* Zr5Sb3 in P63/mcm: r²SCAN conventional cell volume 361.1 Å³, number of formula units Z 2
* tetragonal KNbO3: GGA-PBE cell volume V (Z = 1) 67.04 Å³
* Ca3Se2S in Immm: r2SCAN+rVV10 conventional cell volume (12 atoms) 297.4 Å³, volume per atom 24.78 Å³
* W3MoO8 in Pmm2: HSE06+D3(BJ) volume of the conventional unit cell 131.7 Å³, number of formula units Z 1
* Tl6SeI4 in P4/mnc: r2SCAN+D4 unit cell volume (22 atoms) 864.8 Å³, volume per atom 39.31 Å³
* Zr2PtC in Cmcm: GGA-PBEsol unit cell volume 250.1 Å³, number of atoms in the cell 16, volume per atom 15.63 Å³
* Ba3Au2Ge4 in C2/m: r²SCAN volume of the conventional unit cell 508.3 Å³, number of atoms in the cell 18, volume per atom 28.24 Å³
* B3AlP2As2 in Cm: GGA-PBEsol cell volume V 233.2 Å³, number of formula units Z 2
* AlB2-type TaB2 in P6/mmm: MACE-MPA-0 (machine-learned potential) cell volume 27.66 Å³, number of formula units Z 1
* PbCl2-type ZrSb2: r²SCAN conventional cell volume 291.4 Å³, number of formula units Z 4
* IrMo4Al5 in P4/mmm: HSEsol unit cell volume 146.0 Å³, number of atoms in the cell 10
* MoMnCu6 in P-6m2: r²SCAN (remark: not the ground state) conventional cell volume (Z = 1) 100.5 Å³, volume per atom 12.57 Å³